DFT results

We ran r2SCAN meta-GGA on OTi<sub>6</sub> [P-31m, no. 162] (-2.4% (11-20) biaxial strain) and found that its out-of-plane strain normal to (11-20) is 2.075 %.